{"compound": "Cmcm YGe3 (021)/Pnma MoO3 (100)", "method": "r2SCAN+rVV10 with HSE06 band edges", "remark": "this method failed a lab check: a barrier's change between two metals on one substrate", "electron barrier [eV]": 0.261, "hole barrier [eV]": 2.94}
{"compound": "GaTe monolayer supported on Ir (100)", "method": "r2SCAN+rVV10 with HSE06 band edges", "remark": "this method failed a lab check: a barrier's change between two contacts, against spectra", "electron barrier [eV]": 0.904, "hole barrier [eV]": 1.218}
{"compound": "I4/mcm W2B (101)/F-43m ZnTe (110)", "method": "r2SCAN+rVV10 with HSE06 band edges", "remark": "this method failed a lab check: a barrier's change between two metals on one substrate", "electron barrier [eV]": 1.12, "hole barrier [eV]": 0.91}
{"compound": "Pm-3m LaB6 (111)/R-3c TeO3 (0001), coincidence cell 2", "method": "r2SCAN+rVV10 with HSE06 band edges", "remark": "this method failed a lab check: a barrier's change between two metals on one substrate", "electron barrier [eV]": 0.216, "hole barrier [eV]": 2.93}
{"compound": "interface of Mo(110) on 4H-SiC(0001)", "method": "DFT (r2SCAN)", "remark": "the cell has a built-in field; an idealized interface; this method failed its lab check on Si and Ge", "electron barrier [eV]": 1.65, "hole barrier [eV]": 0.95}
{"compound": "Cmcm Nb2B3(010) on P63/mmc MoS2(0001)", "method": "r2SCAN+rVV10 with HSE06 band edges", "remark": "this method failed a lab check: a barrier's change between two metals on one substrate", "electron barrier [eV]": 0.53, "hole barrier [eV]": 0.92}
{"compound": "interface between Er3Si5 and InGaAs2 (110)", "method": "r2SCAN with HSE06 band edges", "remark": "this method failed a lab check: a barrier's change between two contacts on one III–V crystal; this method failed a lab check: a barrier's change between two nitrides or other such compounds on Si or Ge; 4f levels left out", "electron barrier [eV]": -0.27, "hole barrier [eV]": 0.79}
{"compound": "scheelite-structured PbWO4 (101) with a Pd (001) overlayer", "method": "r2SCAN+rVV10 with HSE06 band edges", "electron barrier [eV]": 2.36}
{"compound": "Im-3m K (110)/F-43m GaP (110)", "method": "r2SCAN+rVV10 with HSE06 band edges", "remark": "this method failed a lab check: a barrier's change between two metals on one substrate", "electron barrier [eV]": 1.47, "hole barrier [eV]": 0.741}
{"compound": "interface between Ca2N and Si (100)", "method": "r2SCAN with HSE06 band edges", "remark": "this method failed its lab check", "electron barrier [eV]": 0.24, "hole barrier [eV]": 0.88}
{"compound": "P63/mmc Ru (10-11)/P3221 SiO2 (10-10)", "method": "r2SCAN+rVV10 with HSE06 band edges", "remark": "this method failed a lab check: a barrier's change between two metals on one substrate", "electron barrier [eV]": 3.70, "hole barrier [eV]": 4.16}
{"compound": "Au on CdSe(0001)", "method": "r2SCAN with HSE06 band edges", "remark": "this method failed a lab check: a barrier's change between two contacts on one III–V crystal; this method failed a lab check: a barrier's change between two nitrides or other such compounds on Si or Ge", "electron barrier [eV]": 0.58, "hole barrier [eV]": 0.84, "measured": "Au on CdSe: Schottky barrier for electrons 0.49 eV (300 K, n-type)"}